When ScZnGaAl (space group Pmmm) is calculated with r2SCAN, the energy above the convex hull is 7 meV per atom, the energy of cohesion is 3.46 eV atom⁻¹, the N(EF) is 0.27 per eV per atom, the Sommerfeld constant without mass enhancement is 2.56 mJ/(mol K²) and the D_calc is 5.19 g/cc.
We ran r2SCAN on Ag₂As₃Se₆ (space group C2/m) and found that its energy above the convex hull is 62 meV per atom, its energy of cohesion is 2.76 eV atom⁻¹, its N(EF) is 0.36 per eV per atom, its Sommerfeld constant without mass enhancement is 9.3 mJ/(mol K²) and its D_calc is 6.14 g/cc.
We ran r2SCAN on PtInF6 (space group P-1) and found that its vibrational entropy S_vib at T = 50 K is 23.2 J/(mol K), its vibrational entropy S_vib at T = 100 K is 68.0 J/(mol K), its vibrational entropy S_vib at T = 200 K is 149.6 J/(mol K), its vibrational entropy S_vib at T = 298 K is 212.8 J/(mol K), its vibrational entropy S_vib at T = 600 K is 339.2 J/(mol K) and its vibrational entropy S_vib at T = 1000 K is 438.4 J/(mol K).
When tetragonal LiInO₂ is calculated with r2SCAN, the vibrational entropy S_vib at T = 50 K is 4.8 J/(mol K), the vibrational entropy S_vib at T = 100 K is 20.4 J/(mol K), the vibrational entropy S_vib at T = 200 K is 55.2 J/(mol K), the vibrational entropy S_vib at T = 298 K is 84.8 J/(mol K), the vibrational entropy S_vib at T = 600 K is 147.2 J/(mol K) and the vibrational entropy S_vib at T = 1000 K is 196.4 J/(mol K).
When Pd₁₂Au₆Sn (space group R3̄) is calculated with r2SCAN, the energy above the convex hull is 3 meV per atom, the energy of cohesion is 4.03 eV atom⁻¹, the N(EF) is 0.57 per eV per atom, the Sommerfeld constant without mass enhancement is 25.5 mJ/(mol K²), the D_calc is 14.15 g/cc and the formation enthalpy with spin-orbit coupling is -0.192 eV atom⁻¹.
When SrNiIr (space group Imma) is calculated with r2SCAN, the energy above the convex hull is 58 meV per atom, the energy of cohesion is 4.71 eV atom⁻¹, the N(EF) is 0.57 per eV per atom, the Sommerfeld constant without mass enhancement is 4.02 mJ/(mol K²), the D_calc is 10.5 g/cc and the formation enthalpy with spin-orbit coupling is -0.181 eV atom⁻¹.
We ran r2SCAN on Pd₈Au₂B (space group Imm2) and found that its energy above the convex hull is 48 meV per atom, its energy of cohesion is 4.29 eV atom⁻¹, its N(EF) is 0.67 per eV per atom, its Sommerfeld constant without mass enhancement is 17.5 mJ/(mol K²), its D_calc is 12.72 g/cc and its formation enthalpy with spin-orbit coupling is -0.130 eV atom⁻¹.
When EuBN₂ (space group R3̄c) is calculated with r2SCAN, the energy above the convex hull is 0.0 meV per atom, the energy of cohesion is 5.76 eV atom⁻¹, the N(EF) is 0.27 per eV per atom, the Sommerfeld constant without mass enhancement is 2.56 mJ/(mol K²) and the D_calc is 6.66 g/cc. Measurements on EuBN2 (R-3c) find a density of 6.79 g/cm³ (trigonal, X-ray density).